TlBaI3 in Cmcm; r2SCAN+rVV10; cell volume 915.2 Å³; number of formula units Z 4
MgScCuZn in F-43m; r²SCAN; unit cell volume (16 atoms) 266.7 Å³